Simulation summary

r2SCAN predicts that PbSn2Te3 (Immm) has a volume of the conventional unit cell (Z = 2) of 398.5 Å³.